Computed values

With r²SCAN, we obtain for CoNi6Cu2 (P-6m2) a log moment slope with log volume of 0.78 and a hydrostatic bulk modulus of 200 GPa.